Simulation summary

At the HSE06 level, FrKCl2O8 (space group R-3m, no. 166) shows a computed least direct gap of 7.68 eV, a computed band gap with spin-orbit coupling of 7.67 eV and a computed least direct gap with spin-orbit coupling of 7.67 eV.